Within r2SCAN, Hf3TiRh2 (P4mm) (-2.25% biaxial strain in the (001) plane) is found to have a lowest ω$_{opt}$(Γ) (< 0 if imaginary) of 66.78 1/cm.

Hg$_2$GeTe$_4$ (I$\bar{4}$2m, tetragonal) was studied in r2SCAN+rVV10, where its E$_{form}$ equals -0.1 eV per atom.

Tellurium on the vanadium site in ScVTe$_2$O$_8$ (P2$_1$/c, monoclinic) was studied in r2SCAN+rVV10 with HSE06 band edges, where its number of unpaired electrons per defect of charge +1 equals 0.00, its number of unpaired electrons per defect of charge -1 equals 0.00 and its number of unpaired electrons per defect of charge -2 equals 1.

Within r2SCAN, U$_2$VS$_6$ (P2$_1$/c, monoclinic) is found to have a bandgap calculated with spin–orbit coupling (SOC) of 0.00 eV.

Within r2SCAN+rVV10, C$_{10}$H$_{14}$N$_2$O$_8$P$_2$Zn$_2$ (P2$_1$/c, monoclinic) is found to have an elastic stiffness constant C$_{46}$ of 2.5 GPa.

Within r2SCAN, Sr$_2$Pd$_4$BiAs$_3$ (P$\bar{4}$m2, tetragonal) is found to have a resistivity–mean free path product along the worst axis of 30.8 ×10⁻¹⁶ Ω m².

BaIrSb$_2$ (R$\bar{3}$m, rhombohedral) was studied in r2SCAN+rVV10, where its E$_{form}$ equals -0.7 eV per atom.

MgZn$_2$CrN$_4$ (Pmn2$_1$, orthorhombic) was studied in r2SCAN, where its B$_0$ equals 157 GPa.

Within r2SCAN, La$_2$Ag$_3$AuSn$_4$ (P$\bar{4}$m2, tetragonal) is found to have a ⟨q$_{Bader}$⟩(La) of 1.56 e, a ⟨q$_{Bader}$⟩(Ag) of -0.57 e, a ⟨q$_{Bader}$⟩(Au) of -0.98 e and a ⟨q$_{Bader}$⟩(Sn) of -0.11 e.

Zr$_6$Rh$_5$Cu (Immm, orthorhombic) was studied in r2SCAN, where its ε$_1$ at 633 nm equals -6.2 and its optical dielectric constant (imaginary part, 633 nm) equals 10.

Ca on Y's site next to Zr on Y's site in cubic Y2O3 (Ia-3) was studied in r2SCAN, where its binding energy of the complex (positive = bound) for (Ca$_{Y}$–Zr$_{Y}$)$^{0}$ from Ca$_{Y}^{-1}$ + Zr$_{Y}^{+1}$ equals 0.37 eV, its binding energy of the complex (positive = bound) for (Ca$_{Y}$–Zr$_{Y}$)$^{-1}$ from Ca$_{Y}^{-1}$ + Zr$_{Y}^{0}$ equals 0.07 eV and its binding energy of the complex (positive = bound) for (Ca$_{Y}$–Zr$_{Y}$)$^{-2}$ from Ca$_{Y}^{-1}$ + Zr$_{Y}^{-1}$ equals -0.16 eV.

C$_{15}$H$_{16}$O$_3$S (Pc, monoclinic) was studied in r2SCAN+rVV10, where its n(S 3p) per atom summed over filled states equals 2.8 and its S 3p-band center vs. VBM (occupied states) equals -4.86 eV.

FeCo$_3$ (Pm$\bar{3}$m, cubic) was studied in r2SCAN, where its CIELAB lightness L* equals 84, its a* coordinate in CIELAB color space equals -1, its CIELAB b* equals 7 and its chroma (C*$_{ab}$) equals 7.

The (0001) surface plane of Li$_7$NbO$_6$ (R3, rhombohedral) (3 Li termination above 3 O and Nb, from the bulk band edges) was studied in HSE06, where its surface ionization energy equals 5.3 eV.

Within r2SCAN, defect chalcopyrite HgAl2Se4 (I-4) (remark: signs depend on the cell's orientation) is found to have a piezoelectric matrix element e$_{14}$ (stress-charge form) of 0.26 C/m2, a piezoelectric matrix element e$_{15}$ (stress-charge form) of -0.15 C/m2, a piezoelectric matrix element e$_{31}$ (stress-charge form) of -0.07 C/m2 and a piezoelectric matrix element e$_{36}$ (stress-charge form) of 0.17 C/m2.

Within HSE06, Pb$_3$HgS$_4$ (P4/mmm, tetragonal) is found to have a lowest ω$_{opt}$(Γ) (< 0 if imaginary) of -65.17 1/cm.